HfTaN<sub>2</sub> [P-6m2, no. 187] / r2SCAN / lowest optical phonon at the zone centre (negative if imaginary): 111.9 cm⁻¹ / resistivity from phonons at 300 K (in the basal plane): 41.39 μΩ cm / resistivity from phonons at 300 K (along c): 18.07 μΩ cm / electron-phonon coupling constant λ: 0.552 / electrons' mean free path at 300 K: 5.277 nm
TiHfCN [P3m1, no. 156] / PBEsol / lowest optical phonon at the zone centre (negative if imaginary): 197.1 cm⁻¹ / resistivity from phonons at 300 K (in the basal plane): 43.85 μΩ cm / resistivity from phonons at 300 K (along c): 22.38 μΩ cm / electron-phonon coupling constant λ: 0.655 / electrons' mean free path at 300 K: 4.412 nm
α-GeTe [R3m], -3% biaxial strain in the (0001) plane / PBEsol / lowest optical phonon at the zone centre (negative if imaginary): 106.8 cm⁻¹
InGaAl2N4 [I-4] / PBEsol / lowest optical phonon at the zone centre (negative if imaginary): 175.2 cm⁻¹ / mean lattice thermal conductivity at 300 K: 58.76 W/(m K) / lattice thermal conductivity across the c axis at 300 K: 60.45 W/(m K) / lattice thermal conductivity along the c axis at 300 K: 55.37 W/(m K) / mean lattice thermal conductivity at 300 K with a single isotope of each element: 60.00 W/(m K)
HfRuN [P3m1, no. 156] / PBEsol / lowest optical phonon at the zone centre (negative if imaginary): 137.2 cm⁻¹
SrMg2N2 [P-3m1], +0.8% uniaxial strain along [11-20] / PBEsol / lowest optical phonon at the zone centre (negative if imaginary): 134.5 cm⁻¹ / mean lattice thermal conductivity at 300 K: 9.402 W/(m K) / lattice thermal conductivity across the c axis at 300 K: 10.57 W/(m K) / lattice thermal conductivity along the c axis at 300 K: 7.074 W/(m K) / mean lattice thermal conductivity at 300 K with a single isotope of each element: 9.536 W/(m K)
MoRuSi [F-43m] / LDA / lowest optical phonon at the zone centre (negative if imaginary): 235.3 cm⁻¹
Al<sub>2</sub>GaN<sub>3</sub> [Immm, no. 71] / MACE-MPA-0 (machine-learned potential) / lowest optical phonon at the zone centre (negative if imaginary): 155.1 cm⁻¹
ZrWC<sub>2</sub> [P-6m2, no. 187] / PET-OMat-S (machine-learned potential) / lowest optical phonon at the zone centre (negative if imaginary): 138.8 cm⁻¹
YAgO<sub>2</sub> [P6<sub>3</sub>/mmc, no. 194] / PBEsol / lowest optical phonon at the zone centre (negative if imaginary): 30.16 cm⁻¹ / mean lattice thermal conductivity at 300 K: 13.52 W/(m K) / lattice thermal conductivity across the c axis at 300 K: 11.67 W/(m K) / lattice thermal conductivity along the c axis at 300 K: 17.20 W/(m K) / mean lattice thermal conductivity at 300 K with a single isotope of each element: 13.61 W/(m K)
W<sub>3</sub>Re<sub>2</sub> [R-3m, no. 166] / r2SCAN / lowest optical phonon at the zone centre (negative if imaginary): 122.7 cm⁻¹
HfMoWC<sub>2</sub> [R3m, no. 160] / MACE-MPA-0 (machine-learned potential) / lowest optical phonon at the zone centre (negative if imaginary): 87.24 cm⁻¹
wurtzite boron phosphide, +2% biaxial strain in the (0001) plane, other dimensions held / GFN1-xTB (tight binding) / lowest optical phonon at the zone centre (negative if imaginary): 191.7 cm⁻¹
W<sub>2</sub>Ta [P-3m1, no. 164] / MACE-MPA-0 (machine-learned potential) / lowest optical phonon at the zone centre (negative if imaginary): 143.3 cm⁻¹
diplatinum silicide [I4/mmm, no. 139], +1.5% biaxial strain in the (001) plane / revPBE / lowest optical phonon at the zone centre (negative if imaginary): 131.9 cm⁻¹
Sc2InN3 [Immm] / PBEsol / lowest optical phonon at the zone centre (negative if imaginary): 135.6 cm⁻¹ / mean lattice thermal conductivity at 300 K: 13.15 W/(m K) / mean lattice thermal conductivity at 300 K with a single isotope of each element: 13.16 W/(m K)
antifluorite magnesium silicide, -2.25% biaxial strain in the (001) plane, other dimensions held / PBEsol / lowest optical phonon at the zone centre (negative if imaginary): 263.2 cm⁻¹
TaNbAg<sub>2</sub> [P4/mmm, no. 123] / PET-OMAD-S (machine-learned potential) / lowest optical phonon at the zone centre (negative if imaginary): 89.58 cm⁻¹
Ga<sub>3</sub>AlAs<sub>4</sub> [I-42m, no. 121] / PBEsol / lowest optical phonon at the zone centre (negative if imaginary): 77.55 cm⁻¹ / mean lattice thermal conductivity at 300 K: 28.73 W/(m K) / lattice thermal conductivity across the c axis at 300 K: 29.24 W/(m K) / lattice thermal conductivity along the c axis at 300 K: 27.69 W/(m K) / mean lattice thermal conductivity at 300 K with a single isotope of each element: 29.12 W/(m K)
rocksaline MgMoN<sub>2</sub>, at 12 GPa / PBEsol / lowest optical phonon at the zone centre (negative if imaginary): 133.9 cm⁻¹ / mean lattice thermal conductivity at 300 K: 73.18 W/(m K) / lattice thermal conductivity across the c axis at 300 K: 89.94 W/(m K) / lattice thermal conductivity along the c axis at 300 K: 39.65 W/(m K) / mean lattice thermal conductivity at 300 K with a single isotope of each element: 95.53 W/(m K)
CdZnS<sub>2</sub> [P-4m2, no. 115], -4.5% uniaxial strain along [100] / Stillinger-Weber (force field) / lowest optical phonon at the zone centre (negative if imaginary): 130.2 cm⁻¹
ZrSnSe4, sheet / MACE-MPA-0 (machine-learned potential) / lowest optical phonon at the zone centre (negative if imaginary): 37.24 cm⁻¹
GaAlP<sub>2</sub> [P3m1, no. 156], -2% uniaxial strain along [11-20] / r2SCAN / lowest optical phonon at the zone centre (negative if imaginary): 95.51 cm⁻¹ / mean electronic relative permittivity: 8.305 / long-wavelength refractive index (mean over directions): 2.882
half-Heusler MgNiBi / r2SCAN / lowest optical phonon at the zone centre (negative if imaginary): 154.7 cm⁻¹
HfNbSi [P3m1, no. 156] / PBEsol / lowest optical phonon at the zone centre (negative if imaginary): 142.9 cm⁻¹ / resistivity from phonons at 300 K (in the basal plane): 24.26 μΩ cm / resistivity from phonons at 300 K (along c): 45.31 μΩ cm / electron-phonon coupling constant λ: 0.473 / electrons' mean free path at 300 K: 4.485 nm
hexagonal lanthanum oxysulfide / PBEsol / lowest optical phonon at the zone centre (negative if imaginary): 105.8 cm⁻¹ / mean lattice thermal conductivity at 300 K: 11.59 W/(m K) / lattice thermal conductivity across the c axis at 300 K: 12.80 W/(m K) / lattice thermal conductivity along the c axis at 300 K: 9.161 W/(m K) / mean lattice thermal conductivity at 300 K with a single isotope of each element: 11.61 W/(m K) [experiment: thermal conductivity = 0.05 W/(cm K) (hexagonal, single crystal)]
ceria (CeO<sub>2</sub>) [Fm-3m, no. 225], -2% uniaxial strain along [111] / PBEsol / lowest optical phonon at the zone centre (negative if imaginary): 279.3 cm⁻¹
GaBAsSb [R3m, no. 160], +2.4% biaxial strain in the (0001) plane / PBEsol / lowest optical phonon at the zone centre (negative if imaginary): 70.15 cm⁻¹
PbMg<sub>2</sub>N<sub>2</sub> [P-3m1, no. 164], on the lattice of CaMg2N2 / r2SCAN / lowest optical phonon at the zone centre (negative if imaginary): 90.56 cm⁻¹
ZrCoP [F-43m, no. 216] / LDA / lowest optical phonon at the zone centre (negative if imaginary): 269.7 cm⁻¹
CaFCl [P4/nmm, no. 129], on the lattice of SrFCl / PBE / lowest optical phonon at the zone centre (negative if imaginary): 32.53 cm⁻¹ / mean electronic relative permittivity: 2.865 / long-wavelength refractive index (mean over directions): 1.693 / birefringence (extraordinary less ordinary index): -0.028 [experiment: unstrained CaFCl (rorisite, P4/nmm): refractive index = 1.668 (at 589 nm, in the basal plane)]
TiCoAg2 [P4mm] / PET-OMat-S (machine-learned potential) / lowest optical phonon at the zone centre (negative if imaginary): 91.62 cm⁻¹